DFT results

Within PBEsol, SnC (No. 194) is found to have a unit cell volume (4 atoms) of 62.38 Å³.